Crystal, Space group, Case, Theory, Remark, Result
Y4RuSe2, Cmcm, -, r2SCAN+rVV10, -, unscreened plasma energy of free electrons 1.78 eV; least unscreened plasma energy over polarisations 1.27 eV; lowest plasmon 15.78 eV; sunlight absorbed by an opaque piece 55 %; daylight through a 10 nm film 39 %; width of hyperbolic range 0.00 eV
Hf9Mo4B, P63/mmc, -, DFT (r2SCAN), -, shear modulus 68.3 GPa; Young's modulus 178 GPa; Poisson ratio 0.30; density 12.4 g/cm³; hydrostatic bulk modulus 150 GPa; universal anisotropy index 0.05
Sc2NiPt3, Cmmm, -, DFT (r2SCAN), -, "electrons per atom (filled shells, Sc 3d) 1.9; band centre from the Fermi level (filled shells, Sc 3d) -3.06 eV; electrons per atom (filled shells, Ni 3d) 8.9; band centre from the Fermi level (filled shells, Ni 3d) -1.46 eV; electrons per atom (filled shells, Pt 5d) 9.0; band centre from the Fermi level (filled shells, Pt 5d) -3.74 eV"
TaPtS5, Cmcm, electrons in the conduction band, r2SCAN + spin-orbit coupling, "The undoped crystal's own electrons and holes change the coefficient by 10 μV/K or more up to 10²⁰ per cm³ at 300 K, up to 10²⁰ at 600 K and up to 10²¹ at 900 K, and the second set's often at heavier doping and lower temperature too. Those values, of which some even have their sign reversed, hang on the overlap, and on giving electrons and holes the same relaxation time. r2SCAN can close a real gap. HSE06 gives these bands no gap", Seebeck coefficient at 300 K (doping 1e+18 per cm³) 4 μV/K; Seebeck coefficient at 300 K (doping 1e+19 per cm³) 4 μV/K; Seebeck coefficient at 300 K (doping 1e+21 per cm³) -5 μV/K
NaCuS, F-43m, -, rSCAN, -, formation energy -0.56 eV per atom
Ti2Co3Sn2, R3m, "Ni substituting for Co (site 3 of 3), 1 in 12", PET-OMat-S (machine-learned potential), -, substitution energy 0.00 eV
RbScZr2O2N2, R3m, (0001) slab, DFT (r2SCAN), -, surface energy 0.23 J/m²
Sr2Ca3Si7, P-62m, -, DFT (r2SCAN), -, absorption of a small sphere in water (400 to 700 nm) 9.9 μm²/μm³; absorption of a small sphere in water (700 to 1350 nm) 7.5 μm²/μm³
Ba3Au4Ga4, Immm, "(114) slab, top layer Au, then Au and BaGa", DFT (r2SCAN), -, tensile surface stress averaged over directions 0.3 N/m
SrCuAg, I-4m2, -, DFT (r2SCAN), -, nearest neighbours (Cu–Cu) 2.38 Å; nearest neighbours (Cu–Ag) 2.57 Å; nearest neighbours (Sr–Cu) 3.29 Å; nearest neighbours (Sr–Ag) 3.36 Å
RbMgScO3, Cmcm, -, DFT (r2SCAN), -, calculated band gap 4.84 eV
GdCd2, P6/mmm, "(0001) slab, top layer a half-occupied layer of Gd, then 2 Cd", DFT (r2SCAN), -, surface energy 0.98 J/m²
Ga4SnSb2Te, I-42m, "neutral Ga vacancy, Ga-rich", r2SCAN+rVV10, -, unrelaxed formation energy 2.31 eV
Ca2CuRh3O8, Cm, -, DFT (r2SCAN), -, hole mass (at 8° from a) 2.5 m_e; hole mass (along b) 5.2 m_e; hole mass (at 8° from the normal to the ab plane) 11 m_e
Rb3CoH6, Fm-3m, -, AM05, -, volume 15.5 Å³ per atom
LaYO3, R-3, R-3 order with 50% unlike pairs, DFT (r2SCAN), doubtful: a label or description may not fit the structure that was computed, energy relative to the R-3 order with 61% unlike pairs 29.56 meV/atom
hafnium germanium tantalum silicon oxide glass (Hf0.77Ge0.09Ta0.09Si0.05O2.045), -, -, r2SCAN+rVV10, a learned potential made the glass, density 8.581 g/cm³; Young's modulus 126.656 GPa; mean coordination of the cations 6.108; mean bond length 2.062 Å; formation energy -3.442 eV/atom
Ag2Cu3F8, C2/m, -, r2SCAN and HSE06, -, highest polar longitudinal frequency 528 cm-1
Nb2PtTe6, C2/m, -, r2SCAN+rVV10, -, interband ε2 (0.5 eV) 7.4; interband ε2 (0.75 eV) 6.7; interband ε2 (1 eV) 10; interband ε2 (1.25 eV) 18; interband ε2 (1.5 eV) 14; interband ε2 (2 eV) 12
NaLa3SiS7, P63, -, DFT (r2SCAN), -, "electrons per atom (filled shells, La 5d) 1.7; electrons per atom (filled shells, La 4f) 0.2; band centre from the valence band top (filled shells, La 4f) -1.24 eV; electrons per atom (filled shells, Si 3p) 2.2; electrons per atom (filled shells, S 3p) 4.8; band centre from the valence band top (filled shells, S 3p) -1.85 eV"
SrSc2S3, P-3m1, -, DFT (r2SCAN), -, absorption of a small sphere in water (400 to 700 nm) 34 μm²/μm³; absorption of a small sphere in water (700 to 1350 nm) 13 μm²/μm³
ordered CdSiP1.5Sb0.5, C2, -, r2SCAN+D3(BJ)-ATM, doubtful: it includes the strain energy of another functional's geometry, formation energy -0.17 eV per atom
C14H14Cu2I2N4, C2/c, -, r2SCAN+rVV10 shifted to the HSE06 gap, -, calculated onset above band gap 0.02 eV; onset of direct absorption at 10 per μm 2.19 eV; direct absorption at 589 nm 0.00 per μm; efficiency of an ideal solar cell 0.5 μm thick by direct absorption 20.0 %
WC-type ZrSe, P-6m2, -, hybrid DFT (HSE06), -, lowest optical phonon at the zone centre (negative if imaginary) 238.4 cm⁻¹